Computed values

[r2SCAN+SOC] trigonal HgBr2 in #164, negative charge carriers (e⁻): peak thermoelectric power factor per relaxation time at 600 K for a thermopower magnitude of 100 μV/K or more = 5.7 ×10¹⁰ W/(m K² s)
[HSE06+SOC] triclinic V2ZnO2F8 in #2, negative charge carriers (e⁻) (remark: The electrons are so heavy that they may hop rather than move in bands, which the calculation assumes): maximum S²σ/τ at 300 K = 8.1 ×10¹⁰ W/(m K² s), maximum S²σ/τ at 600 K = 6.9 ×10¹⁰ W/(m K² s), maximum S²σ/τ at 900 K = 5.2 ×10¹⁰ W/(m K² s)
[HSE06+SOC] monoclinic TaCu3TeSe2S in #8, holes: peak thermoelectric power factor per relaxation time at 300 K for a thermopower magnitude of 100 μV/K or more = 2.8 ×10¹⁰ W/(m K² s), peak thermoelectric power factor per relaxation time at 600 K for a thermopower magnitude of 100 μV/K or more = 17 ×10¹⁰ W/(m K² s)
[r2SCAN+SOC] hexagonal Y2O2S in #164, holes: maximum S²σ/τ at 300 K = 13 ×10¹⁰ W/(m K² s), maximum S²σ/τ at 600 K = 30 ×10¹⁰ W/(m K² s), maximum S²σ/τ at 900 K = 44 ×10¹⁰ W/(m K² s)
[HSE06+SOC] CaGaTaO5 in C2/c, electrons: maximum S²σ/τ at 300 K = 6.4 ×10¹⁰ W/(m K² s), maximum S²σ/τ at 600 K = 21 ×10¹⁰ W/(m K² s), maximum S²σ/τ at 900 K = 38 ×10¹⁰ W/(m K² s)
[r2SCAN+SOC] defect chalcopyrite HgGa2Se4 in I-4, electrons: maximum S²σ/τ at 300 K = 1.6 ×10¹⁰ W/(m K² s), maximum S²σ/τ at 600 K = 5.5 ×10¹⁰ W/(m K² s), maximum S²σ/τ at 900 K = 14 ×10¹⁰ W/(m K² s)
[r2SCAN+SOC] monoclinic Sb2F7 in #11, holes: maximum S²σ/τ at 300 K = 5.9 ×10¹⁰ W/(m K² s), maximum S²σ/τ at 600 K = 12 ×10¹⁰ W/(m K² s), maximum S²σ/τ at 900 K = 16 ×10¹⁰ W/(m K² s)
[r2SCAN+SOC] hexagonal SnCuTm in #194, negative charge carriers (e⁻) (remark: The undoped crystal's own electrons and holes change the coefficient by 10 μV/K or more up to 10²¹ per cm³ at 300 K, up to 10²¹ at 600 K and up to 10²¹ at 900 K, and the second set's often at heavier doping and lower temperature too. Those values hang on the overlap, and on giving electrons and holes the same relaxation time. r2SCAN can close a real gap. In the DFT code and without spin-orbit coupling, HSE06 gives these bands no gap): maximum S²σ/τ at 300 K = 0.089 ×10¹⁰ W/(m K² s), maximum S²σ/τ at 600 K = 0.45 ×10¹⁰ W/(m K² s), maximum S²σ/τ at 900 K = 1.5 ×10¹⁰ W/(m K² s)
[r2SCAN+SOC] monoclinic Sr6TeSe5 in #12, negative charge carriers (e⁻): maximum S²σ/τ at 300 K = 10 ×10¹⁰ W/(m K² s), maximum S²σ/τ at 600 K = 27 ×10¹⁰ W/(m K² s), maximum S²σ/τ at 900 K = 46 ×10¹⁰ W/(m K² s)
[HSE06+SOC] monoclinic In2P2O7 in #14, negative charge carriers (e⁻): maximum S²σ/τ at 300 K = 7.3 ×10¹⁰ W/(m K² s), maximum S²σ/τ at 600 K = 16 ×10¹⁰ W/(m K² s), maximum S²σ/τ at 900 K = 19 ×10¹⁰ W/(m K² s)
[HSE06+SOC] trigonal In2SeS2 in #164, holes: maximum S²σ/τ at 300 K = 33 ×10¹⁰ W/(m K² s), maximum S²σ/τ at 600 K = 76 ×10¹⁰ W/(m K² s), maximum S²σ/τ at 900 K = 110 ×10¹⁰ W/(m K² s)
[r2SCAN+SOC] monoclinic HgCu2SiTe2Se2 in #5, holes (remark: The undoped crystal's own electrons and holes change the coefficient by 10 μV/K or more up to 10¹⁹ per cm³ at 600 K and up to 10²⁰ at 900 K, and the second set's often at heavier doping and lower temperature too. Those values, of which some even have their sign reversed, hang on the gap, and on giving electrons and holes the same relaxation time. r2SCAN usually makes a gap too narrow. HSE06 gives these bands a gap of 0.76 eV): peak thermoelectric power factor per relaxation time at 300 K for a thermopower magnitude of 100 μV/K or more = 4.0 ×10¹⁰ W/(m K² s), peak thermoelectric power factor per relaxation time at 600 K for a thermopower magnitude of 100 μV/K or more = 29 ×10¹⁰ W/(m K² s)
[HSE06+SOC] monoclinic ZrCuAgTe3 in #12, holes: peak thermoelectric power factor per relaxation time at 300 K for a thermopower magnitude of 100 μV/K or more = 3.4 ×10¹⁰ W/(m K² s), peak thermoelectric power factor per relaxation time at 600 K for a thermopower magnitude of 100 μV/K or more = 12 ×10¹⁰ W/(m K² s)
[HSE06+SOC] tetragonal Ti4CaO9 in #85, holes: maximum S²σ/τ at 300 K = 18 ×10¹⁰ W/(m K² s), maximum S²σ/τ at 600 K = 23 ×10¹⁰ W/(m K² s), maximum S²σ/τ at 900 K = 21 ×10¹⁰ W/(m K² s)
[r2SCAN+SOC] TiO2(B), negative charge carriers (e⁻): maximum S²σ/τ at 300 K = 9.2 ×10¹⁰ W/(m K² s), maximum S²σ/τ at 600 K = 22 ×10¹⁰ W/(m K² s), maximum S²σ/τ at 900 K = 29 ×10¹⁰ W/(m K² s)
[HSE06+SOC] CuGaSeS in Cc, electrons: maximum S²σ/τ at 300 K = 1.5 ×10¹⁰ W/(m K² s), maximum S²σ/τ at 600 K = 4.2 ×10¹⁰ W/(m K² s), maximum S²σ/τ at 900 K = 7.6 ×10¹⁰ W/(m K² s)
[r2SCAN+SOC] tetragonal ordered Mg0.25Cd0.25Zn0.5Te in #121, holes: maximum S²σ/τ at 300 K = 6.3 ×10¹⁰ W/(m K² s), maximum S²σ/τ at 600 K = 18 ×10¹⁰ W/(m K² s), maximum S²σ/τ at 900 K = 35 ×10¹⁰ W/(m K² s)
[r2SCAN+SOC] orthorhombic BaBe2B2O6 in #70, negative charge carriers (e⁻): maximum S²σ/τ at 300 K = 7.6 ×10¹⁰ W/(m K² s), maximum S²σ/τ at 600 K = 23 ×10¹⁰ W/(m K² s), maximum S²σ/τ at 900 K = 36 ×10¹⁰ W/(m K² s)
[r2SCAN+SOC] CrVO4-type InPO4 in #63, holes: maximum S²σ/τ at 300 K = 5.3 ×10¹⁰ W/(m K² s), maximum S²σ/τ at 600 K = 18 ×10¹⁰ W/(m K² s), maximum S²σ/τ at 900 K = 31 ×10¹⁰ W/(m K² s)
[r2SCAN+SOC] Y2Ti2O7 in C2/m, electrons (remark: The electrons are so heavy that they may hop rather than move in bands, which the calculation assumes): maximum S²σ/τ at 300 K = 13 ×10¹⁰ W/(m K² s), maximum S²σ/τ at 600 K = 12 ×10¹⁰ W/(m K² s), maximum S²σ/τ at 900 K = 9.6 ×10¹⁰ W/(m K² s)
[r2SCAN+SOC] tetragonal Cu2S, negative charge carriers (e⁻) (remark: The undoped crystal's own electrons and holes change the coefficient by 10 μV/K or more up to 10¹⁸ per cm³ at 900 K, and the second set's often at heavier doping and lower temperature too. Those values hang on the gap, and on giving electrons and holes the same relaxation time. r2SCAN usually makes a gap too narrow): peak thermoelectric power factor per relaxation time at 300 K for a thermopower magnitude of 100 μV/K or more = 2.2 ×10¹⁰ W/(m K² s), peak thermoelectric power factor per relaxation time at 600 K for a thermopower magnitude of 100 μV/K or more = 11 ×10¹⁰ W/(m K² s)
[HSE06+SOC] MgSn(PO4)2 in C2/m, holes: maximum S²σ/τ at 300 K = 15 ×10¹⁰ W/(m K² s), maximum S²σ/τ at 600 K = 24 ×10¹⁰ W/(m K² s), maximum S²σ/τ at 900 K = 29 ×10¹⁰ W/(m K² s)
[HSE06+SOC] rhombohedral ZnZrS3O12 in #161, holes (remark: The holes are so heavy that they may hop rather than move in bands, which the calculation assumes): maximum S²σ/τ at 300 K = 8.4 ×10¹⁰ W/(m K² s), maximum S²σ/τ at 600 K = 8.6 ×10¹⁰ W/(m K² s), maximum S²σ/τ at 900 K = 7.9 ×10¹⁰ W/(m K² s)
[r2SCAN+SOC] KTiPSe5 in C2/m, holes (remark: The undoped crystal's own electrons and holes change the coefficient by 10 μV/K or more up to 10¹⁹ per cm³ at 900 K, and the second set's often at heavier doping and lower temperature too. Those values hang on the gap, and on giving electrons and holes the same relaxation time. r2SCAN usually makes a gap too narrow. HSE06 gives these bands a gap of 1.63 eV): maximum S²σ/τ at 300 K = 9.1 ×10¹⁰ W/(m K² s), maximum S²σ/τ at 600 K = 15 ×10¹⁰ W/(m K² s), maximum S²σ/τ at 900 K = 18 ×10¹⁰ W/(m K² s)